Computed values

HfW2B6 (P63/mmc) by r2SCAN → calculated density 12.04 g/cm^3, energy relative to the most stable decomposition products 42 meV per atom, atomization energy per atom 7.16 eV/atom, Fermi-level density of states 0.27 per eV per atom
orthorhombic Cu2ZnSiS4 by PBE → calculated density 3.94 g/cm^3, energy relative to the most stable decomposition products -6 meV per atom, atomization energy per atom 3.68 eV/atom; vs experiment: density = 3.94 g/cm³ (orthorhombic wurtz-stannite, observed)
hexagonal Ca3Lu2Ge3 (P6_3/mcm) by r2SCAN → calculated density 5.56 g/cm^3, energy relative to the most stable decomposition products 61 meV per atom, atomization energy per atom 4.07 eV/atom, Fermi-level density of states 0.15 per eV per atom
Rb2Te2 (Pbam) by r²SCAN+rVV10 → calculated density 4.58 g/cm^3, energy relative to the most stable decomposition products -26 meV per atom, atomization energy per atom 2.70 eV/atom
orthorhombic Tl4Cu3F12 (Immm) by r2SCAN → calculated density 6.98 g/cm^3, atomization energy per atom 3.46 eV/atom
orthorhombic CeGdNi2 (Amm2) by r2SCAN → calculated density 8.50 g/cm^3, atomization energy per atom 4.61 eV/atom, Fermi-level density of states 1.07 per eV per atom
tetragonal YIrSi3 (I4mm) by r2SCAN → calculated density 7.12 g/cm^3, energy relative to the most stable decomposition products -1 meV per atom, atomization energy per atom 5.88 eV/atom, Fermi-level density of states 0.25 per eV per atom
monoclinic Na3Ni3SnO8 (C2/m) by r²SCAN+U → calculated density 4.92 g/cm^3, energy relative to the most stable decomposition products 75 meV per atom
triclinic BaPbF6 (P-1) by r2SCAN → calculated density 6.23 g/cm^3, energy relative to the most stable decomposition products 23 meV per atom, atomization energy per atom 4.21 eV/atom
rhombohedral InNbO3 (R-3) by r²SCAN+rVV10 → calculated density 5.06 g/cm^3, energy relative to the most stable decomposition products 82 meV per atom, atomization energy per atom 5.90 eV/atom
cubic Ba2YbTaO6 (Fm-3m) by r2SCAN → calculated density 8.12 g/cm^3, energy relative to the most stable decomposition products -91 meV per atom, atomization energy per atom 6.49 eV/atom
montroseite VO(OH) by r²SCAN+U+rVV10 → calculated density 4.01 g/cm^3, energy relative to the most stable decomposition products -14 meV per atom; vs experiment: density = 4 g/cm³ (montroseite)
rhombohedral Nb2B2C (R-3m) by r²SCAN+rVV10 → calculated density 7.29 g/cm^3, atomization energy per atom 7.49 eV/atom, Fermi-level density of states 0.34 per eV per atom
rhombohedral GdPt8 (R-3m) by PBE → calculated density 17.11 g/cm^3, energy relative to the most stable decomposition products 113 meV per atom, atomization energy per atom 5.68 eV/atom, Fermi-level density of states 0.93 per eV per atom
CsCuF6 (R-3) by r2SCAN → calculated density 3.94 g/cm^3, energy relative to the most stable decomposition products 30 meV per atom, atomization energy per atom 2.88 eV/atom
tetragonal RuAgCu2 (I-4m2) by PBEsol → calculated density 10.46 g/cm^3, mean nearest-neighbour (NN) spacing 2.646 Å, unit-cell parameter a 3.742 Å, unit cell dimension c 7.617 Å, mean distance between the ruthenium site and the 12 closest atoms 2.662 Å